tetragonal Rb2NpI2Cl4 (space group I4/mmm, no. 139) / r2SCAN+U / sizes of spin moments (with spin-orbit coupling, Np) 2.75 μB
tetragonal Y5Si2Sb (space group I4/mcm, no. 140) / DFT (r2SCAN) / sizes of spin moments (with spin-orbit coupling, Y) 0.16 μB / net spin moment (with spin-orbit coupling) 1.98 μB per formula unit
monoclinic Rb3Tl3CuCl8 (space group C2/m, no. 12) / r2SCAN+U+rVV10 / sizes of spin moments (with spin-orbit coupling, Cu) 0.65 μB / net spin moment (with spin-orbit coupling) 1.00 μB per formula unit
monoclinic Ag2PbFeF8 (space group P2/m, no. 10) / r2SCAN+U / sizes of spin moments (with spin-orbit coupling, Ag) 0.31 μB / sizes of spin moments (with spin-orbit coupling, Fe) 4.07 μB / net spin moment (with spin-orbit coupling) 4.02 μB per formula unit
Sr2CdNpO6 (space group P21/c) / r2SCAN+U / sizes of spin moments (with spin-orbit coupling, Np) 0.98 μB
Ac2ZnCrO6 (space group P4/mmm) / r2SCAN+U / sizes of spin moments (with spin-orbit coupling, Cr) 1.64 μB
monoclinic MoNiPt6 (space group C2/m, no. 12) / DFT (r2SCAN) / sizes of spin moments (with spin-orbit coupling, Ni) 0.93 μB / net spin moment (with spin-orbit coupling) 1.36 μB per formula unit
triclinic Tl2RuBr2F4 (space group P-1, no. 2) / DFT (r2SCAN) / sizes of spin moments (with spin-orbit coupling, Ru) 1.11 μB
hexagonal AmIrIn (space group P-62m, no. 189) / DFT (r2SCAN) / sizes of spin moments (with spin-orbit coupling, Am) 5.97 μB
tetragonal Ba2MnAu3Sb4 (space group P-4m2, no. 115) / r2SCAN+rVV10 / sizes of spin moments (with spin-orbit coupling, Mn) 4.19 μB
orthorhombic YMnSb3 (space group Pbcm, no. 57) / DFT (r2SCAN) / sizes of spin moments (with spin-orbit coupling, Mn) 3.58 μB / net spin moment (with spin-orbit coupling) 3.12 μB per formula unit
cubic AgAlCr4Te8 (space group F-43m, no. 216) / r2SCAN+rVV10 / sizes of spin moments (with spin-orbit coupling, Cr) 3.15 μB / sizes of spin moments (with spin-orbit coupling, Te) 0.13 μB / net spin moment (with spin-orbit coupling) 12.01 μB per formula unit
CsRb2OsCl8 (space group P2/m) / r2SCAN+rVV10 / sizes of spin moments (with spin-orbit coupling, Os) 1.52 μB
trigonal Gd2SiAt2 (space group P-3m1, no. 164) / r2SCAN+rVV10 / sizes of spin moments (with spin-orbit coupling, Gd) 7.04 μB
monoclinic Rb2UCl5F (space group Cm, no. 8) / r2SCAN+U / sizes of spin moments (with spin-orbit coupling, U) 1.51 μB / net spin moment (with spin-orbit coupling) 1.89 μB per formula unit
trigonal MnZrI6 (space group P-31c, no. 163) / r2SCAN+U+rVV10 / sizes of spin moments (with spin-orbit coupling, Mn) 4.60 μB
monoclinic Tl2Cr2GeS6 (space group C2/m, no. 12) / DFT (r2SCAN) / sizes of spin moments (with spin-orbit coupling, Cr) 2.71 μB
orthorhombic Cu3Cr4Te8 (space group Imm2, no. 44) / DFT (r2SCAN) / sizes of spin moments (with spin-orbit coupling, Cr) 3.15 μB / net spin moment (with spin-orbit coupling) 11.72 μB per formula unit
MgTiPt2 (space group P4/mmm) / DFT (r2SCAN) / sizes of spin moments (with spin-orbit coupling, Ti) 0.55 μB
tetragonal MoMn2Pt9 (space group P4/mmm, no. 123) / DFT (r2SCAN) / sizes of spin moments (with spin-orbit coupling, Mo) 0.67 μB / sizes of spin moments (with spin-orbit coupling, Mn) 4.14 μB / net spin moment (with spin-orbit coupling) 10.70 μB per formula unit